We ran DFT (r2SCAN) on Rh$_2$PtCu (#160) and found that its optical dielectric constant (real part, 633 nm) is -22 and its imaginary permittivity ε″ at 633 nm is 23.
We ran DFT (r2SCAN) on Ta$_6$Mo$_5$Sb (#71) and found that its optical dielectric constant (real part, 633 nm) is 4.0 and its imaginary permittivity ε″ at 633 nm is 32.